Computed values

With r2SCAN+rVV10 shifted to the HSE06 gap, we obtain for RbCeAlS4 (P21/m, no. 11) a refractive index at 589 nm at 9° to the c axis of 2.76, a n (λ = 589 nm, E nearly ⊥ bc) of 3.13 and a n_b(589 nm) of 3.43.

With r2SCAN+U+rVV10 shifted to the HSE06 gap, we obtain for FeHBr4 (Cc, no. 9) a refractive index at 589 nm normal to the ab plane of 2.02, an index of refraction for a-polarized light (589 nm) of 2.06 and a n_b(589 nm) of 2.23.

With r2SCAN+rVV10 shifted to the HSE06 gap, we obtain for CaN2Cl2 (C2/m, no. 12) a refractive index at 589 nm at 38° to the c axis of 1.53, a n_b(589 nm) of 1.55 and a n(589 nm) at 28° from the a axis of 1.61.

Calculations on CoInTiTe3 (P21/m, no. 11) with r2SCAN+rVV10 shifted to the HSE06 gap yield a refractive index at 589 nm at 13° to the c axis of 3.54, a n(589 nm) at 13° from the b axis of 4.17 and an index of refraction for 589 nm light polarized perpendicular to the bc-plane of 4.13.

With r2SCAN shifted to the HSE06 gap, we obtain for Pb8O3(B2O5)(BO3)2 (Aea2, no. 41) an index of refraction for a-polarized light (589 nm) of 2.15, a n_b(589 nm) of 2.19 and a RI at 589 nm (along c) of 2.19.

With r2SCAN+rVV10 shifted to the HSE06 gap, we obtain for C7H7BBr2O4 (P-1, no. 2) a n(589 nm) at 8° from the a axis of 1.58, a n(589 nm) at 24° from the b axis of 1.91 and a refractive index at 589 nm at 22° to the c axis of 2.06.

Calculations on Fe2O(PO4) (C2/c, no. 15) with r2SCAN+U shifted to the HSE06 gap yield a n(589 nm) at 7° from the a axis of 1.42, a n_b(589 nm) of 1.46 and a 589 nm index of refraction with vibration direction nearly normal to (001) of 2.06.

Calculations on CaMg2I6 (C2/m, no. 12) with r2SCAN+rVV10 shifted to the HSE06 gap yield a n(589 nm) at 33° from the a axis of 2.05, a n_b(589 nm) of 2.09 and a refractive index at 589 nm at 48° to the c axis of 2.09.

Calculations on Li2CrTiO4 (Pnma, no. 62) with r2SCAN+U shifted to the HSE06 gap yield an index of refraction for a-polarized light (589 nm) of 2.24, a n_b(589 nm) of 2.76 and a RI at 589 nm (along c) of 2.38.

Calculations on Na3LiPa2Te6 (C2/m) with r2SCAN+rVV10 shifted to the HSE06 gap yield a refractive index at 589 nm normal to the ab plane of 2.50, a n_b(589 nm) of 2.68 and an index of refraction for a-polarized light (589 nm) of 2.69.

With r2SCAN+rVV10 shifted to the HSE06 gap, we obtain for Hg2CdGeF6 (C2/m) a refractive index at 589 nm at 19° to the c axis of 1.88, a n_b(589 nm) of 1.94 and a n(589 nm) at 18° from the a axis of 2.16.

Calculations on Sr3YCoO6 (R-3c, no. 167) with r2SCAN+U shifted to the HSE06 gap yield an ordinary-ray index of refraction at a wavelength of 589 nm of 1.99 and a RI at 589 nm (along c) of 2.09.